DFT results

KF (space group Fm-3m) / HSEsol / highest phonon at Γ with LO-TO splitting: 325 cm⁻¹ / LO phonon at Γ: 325 cm⁻¹ [experiment: zone-centre LO phonon 326 cm⁻¹ (cubic)]